First-principles data

compound	symmetry	functional	result
β-Zn2V2O7	#12	GGA-PBEsol	conventional cell volume (Z = 2) 264.6 Å³
Li2PdSb	#216	SCAN	conventional cell volume 249.2 Å³; number of formula units Z 4
YAgS2	#156	HSE	unit cell volume 93.97 Å³; number of formula units Z 1
hcp Ta	-	GGA-PBEsol	unit cell volume 36.23 Å³; number of atoms in the cell 2
fcc Rh	-	GGA-PBE	conventional cell volume 56.58 Å³; number of atoms in the cell 4
CsAlAs2O7	#2	r²SCAN	unit cell volume (22 atoms) 322.7 Å³
H6Si2O	#36	r2SCAN+D4	cell volume V 515.5 Å³; number of formula units Z 4
Mg2Hg4Se5S	#1	GGA-PBEsol	cell volume V 327.4 Å³; number of formula units Z 1